Calculated properties

Calculations on orthorhombic Mn2CoAl2B2 (space group Cmmm) with r2SCAN, harmonic yield a r²SCAN maximum phonon frequency ω_max of 842 cm-1, an ω_min at cell-doubling q-points (r2SCAN, negative if imaginary) of 91 cm-1, an upper edge divided by lower edge of the lowest-frequency gap in the r2SCAN phonon spectrum (set to 1 without a gap) of 1.21 and a r2SCAN harmonic volumetric specific heat at 298 K of 3.15 MJ/(m³·K).

Calculations on Hf3Ge2 (space group P4/mbm) with r2SCAN, harmonic yield a r²SCAN maximum phonon frequency ω_max of 244 cm-1, an ω_min at cell-doubling q-points (r2SCAN, negative if imaginary) of 49 cm-1 and a top-to-bottom frequency ratio of the lowest-lying gap in the r2SCAN phonon spectrum (set to 1 in the absence of a gap) of 1.229.

With r2SCAN, harmonic, we obtain for orthorhombic IrGe (space group Pnma) a r²SCAN maximum phonon frequency ω_max of 263 cm-1, an ω_min at cell-doubling q-points (r2SCAN, negative if imaginary) of 34 cm-1, an upper edge divided by lower edge of the lowest-frequency gap in the r2SCAN phonon spectrum (set to 1 without a gap) of 1, a single-axis r.m.s. atomic displacement √⟨u²⟩ of Ge at T = 0 K (r2SCAN meta-GGA) of 0.0379 Å, a r2SCAN Ge-projected mean phonon frequency ⟨ω⟩ of 193 cm-1 and a r²SCAN average force constant of germanium of 173 N/m.

Calculations on hexagonal PdCd2Ga (space group P6_3/mmc) with r2SCAN, harmonic yield a r²SCAN maximum phonon frequency ω_max of 204 cm-1, an ω_min at cell-doubling q-points (r2SCAN, negative if imaginary) of 36 cm-1 and a top-to-bottom frequency ratio of the lowest-lying gap in the r2SCAN phonon spectrum (set to 1 in the absence of a gap) of 1.22.